Computed values

Within r2SCAN+rVV10, orthorhombic ordered TlTe0.5S1.5 (space group Pnma) (at 300 K) is found to have a lattice thermal conductivity within one 100 nm grain (a) of 0.51 W/(m K), a lattice thermal conductivity within one 100 nm grain (b) of 0.48 W/(m K) and a lattice thermal conductivity within one 100 nm grain (c) of 0.56 W/(m K).
orthorhombic Na2PdSe2 (space group Cmc2_1) (at 300 K) was studied in DFT (r2SCAN), where its lattice thermal conductivity within one 100 nm grain (a) equals 2.9 W/(m K), its lattice thermal conductivity within one 100 nm grain (b) equals 0.65 W/(m K) and its lattice thermal conductivity within one 100 nm grain (c) equals 0.53 W/(m K).
GdTa3O9 (space group C2/m) (at 300 K) was studied in DFT (r2SCAN), where its lattice thermal conductivity within one 100 nm grain (a) equals 3.0 W/(m K), its lattice thermal conductivity within one 100 nm grain (b) equals 4.3 W/(m K) and its lattice thermal conductivity within one 100 nm grain (c) equals 3.1 W/(m K).
Within r2SCAN+rVV10, trigonal ordered W0.5Mo0.5TeSe (space group P3m1) (at 600 K) is found to have a lattice thermal conductivity within one 100 nm grain (a) of 9.5 W/(m K), a lattice thermal conductivity within one 100 nm grain (b) of 9.5 W/(m K) and a lattice thermal conductivity within one 100 nm grain (c) of 0.31 W/(m K).
Within DFT (r2SCAN), monoclinic CaCuGeO4·H2O (space group P2_1/c) (at 300 K) is found to have a lattice thermal conductivity within one 100 nm grain (a) of 3.6 W/(m K), a lattice thermal conductivity within one 100 nm grain (b) of 3.4 W/(m K) and a lattice thermal conductivity within one 100 nm grain (c) of 3.9 W/(m K).
Within r2SCAN+U, rhombohedral BaNi(SeO4)2 (space group R-3) (at 300 K) is found to have a lattice thermal conductivity within one 100 nm grain (a) of 2.5 W/(m K), a lattice thermal conductivity within one 100 nm grain (b) of 2.5 W/(m K) and a lattice thermal conductivity within one 100 nm grain (c) of 1.5 W/(m K).
trigonal BaPtRuO6 (space group P312) (at 300 K) was studied in DFT (r2SCAN) (remark: metallic, and in good metals electrons carry most of the heat; the lattice part leaves out scattering by electrons, so may be too high), where its lattice thermal conductivity within one 100 nm grain (a) equals 4.9 W/(m K), its lattice thermal conductivity within one 100 nm grain (b) equals 4.9 W/(m K) and its lattice thermal conductivity within one 100 nm grain (c) equals 1.9 W/(m K).
Within r2SCAN+U, orthorhombic ZnNiPtO4 (space group Imma) (at 600 K) is found to have a lattice thermal conductivity within one 100 nm grain (a) of 6.2 W/(m K), a lattice thermal conductivity within one 100 nm grain (b) of 11 W/(m K) and a lattice thermal conductivity within one 100 nm grain (c) of 6.4 W/(m K).
Within DFT (r2SCAN), tetragonal BeZnSi2As4 (space group I-4) (at 300 K) is found to have a lattice thermal conductivity within one 100 nm grain (a) of 11 W/(m K), a lattice thermal conductivity within one 100 nm grain (b) of 11 W/(m K) and a lattice thermal conductivity within one 100 nm grain (c) of 9.0 W/(m K).
Within DFT (r2SCAN), ScGaO3 (space group C2/c) (at 300 K) is found to have a lattice thermal conductivity within one 100 nm grain (a) of 6.2 W/(m K), a lattice thermal conductivity within one 100 nm grain (b) of 7.2 W/(m K) and a lattice thermal conductivity within one 100 nm grain (c) of 10 W/(m K).
Within DFT (r2SCAN), monoclinic SrMg2Al2N4 (space group Cm) (at 300 K) is found to have a lattice thermal conductivity within one 100 nm grain (a) of 6.1 W/(m K), a lattice thermal conductivity within one 100 nm grain (b) of 12 W/(m K) and a lattice thermal conductivity within one 100 nm grain (c) of 5.9 W/(m K).
tetragonal CaLa2S4 (space group I-42d) (at 300 K) was studied in DFT (r2SCAN), where its lattice thermal conductivity within one 100 nm grain (a) equals 1.3 W/(m K), its lattice thermal conductivity within one 100 nm grain (b) equals 1.3 W/(m K) and its lattice thermal conductivity within one 100 nm grain (c) equals 1.2 W/(m K).
Within r2SCAN+rVV10, monoclinic V2O5 (space group C2/m) (at 600 K) is found to have a lattice thermal conductivity within one 100 nm grain (a) of 2.9 W/(m K), a lattice thermal conductivity within one 100 nm grain (b) of 4.8 W/(m K) and a lattice thermal conductivity within one 100 nm grain (c) of 2.0 W/(m K).
Within r2SCAN+U, TiVO4 (space group Cm) (at 600 K) is found to have a lattice thermal conductivity within one 100 nm grain (a) of 3.3 W/(m K), a lattice thermal conductivity within one 100 nm grain (b) of 5.6 W/(m K) and a lattice thermal conductivity within one 100 nm grain (c) of 6.2 W/(m K).
tetragonal Na2PdH4 (space group I4/mmm) (at 300 K) was studied in DFT (r2SCAN), where its lattice thermal conductivity within one 100 nm grain (a) equals 3.6 W/(m K), its lattice thermal conductivity within one 100 nm grain (b) equals 3.6 W/(m K) and its lattice thermal conductivity within one 100 nm grain (c) equals 2.7 W/(m K).
Within r2SCAN+U, rhombohedral La2CuFeO6 (space group R-3) (at 300 K) is found to have a lattice thermal conductivity within one 100 nm grain (a) of 2.4 W/(m K), a lattice thermal conductivity within one 100 nm grain (b) of 2.4 W/(m K) and a lattice thermal conductivity within one 100 nm grain (c) of 2.8 W/(m K).